First-principles data

CuMg15Ni16O32 (I4/mmm, no. 139); HSE06; unit cell volume (128 atoms) 1171 Å³